Simulation summary

cubic K2O(111)/orthorhombic SnS(100) heterojunction
functional: r2SCAN+rVV10 with HSE06 band edges
valence band offset ΔE_v (positive if lower in SnS): 0.58 eV
conduction band offset ΔE_c (positive if lower in SnS): 2.57 eV

AgAuCl4 [C2/c], interstitial Au, in equilibrium with the phases into which the crystal would decompose
functional: r2SCAN+rVV10 with HSE06 band edges
remark: further charges may be stable
energy of formation for net charge +1 with the electron chemical potential at the VBM: 0.05 eV
energy of formation for net charge -1 with the electron chemical potential at the VBM: 3.36 eV

Co4NiPt3 [Immm, orthorhombic]
functional: DFT (r2SCAN)
cobalt 3d density of states at the Fermi energy per eV per cobalt atom: 0.90
nickel 3d density of states at the Fermi energy per eV per nickel atom: 0.89
platinum 5d density of states at the Fermi energy per eV per platinum atom: 0.36

Mg2ZnTe3 [Cc, monoclinic]
functional: hybrid DFT (HSE06)
calculated direct band gap: 2.85 eV
theoretical density: 4.28 g/cm^3
ΔE vs. competing phases: 11 meV per atom

Cd(NH3)2F2 [C2/m, monoclinic]
functional: r2SCAN+rVV10
electron mass in a direction 4° away from the perpendicular to the b–c plane: 0.37 m_e
conduction-band effective mass at 4° from the c axis: 0.52 m_e
electron mass parallel to the b-axis: 0.55 m_e

La3Rh4In2 [C2/m, monoclinic]
functional: DFT (r2SCAN)
interband imaginary permittivity ε″ at 3 eV: 14
interband imaginary permittivity ε″ at 5 eV: 6.4

AgBi2GeTe4 [P2/m]
functional: r2SCAN+rVV10
(ρλ)_max (worst transport axis): 15.3 ×10⁻¹⁶ Ω m²

Lu6Hf3N10 [C2/m, monoclinic]
functional: DFT (r2SCAN)
volume: 13 A^3/atom

HfTaIr2 [Pm, monoclinic]
functional: DFT (PBEsol)
Poisson's ratio (Hill): 0.391
aggregate compressional wave velocity V_P: 3.994 km/s
polycrystalline shear wave velocity: 1.687 km/s
Debye characteristic temperature from elastic data: 221.8 K

beta-tellurium(VI) oxide
functional: DFT (r2SCAN)
optical dielectric constant: 4.54
ionic dielectric constant ε_ion: 8.12
RI: 2.13
refractive index anisotropy (Δn): 0.112
below-gap reflectance: 0.131
electronic dipole polarizability: 5.97 Å³ per formula unit

Ra3CoTa2O9 [P-3m1, trigonal]
functional: hybrid DFT (HSE06)
calculated energy band gap: 4.0 eV

Ce4ReBr5 [C2/m, monoclinic]
functional: r2SCAN+U
magnetic moment at the Re site: -0.15 Bohr magnetons